WGeSi (I4mm) by PBEsol → unit cell volume (6 atoms) 84.64 Å³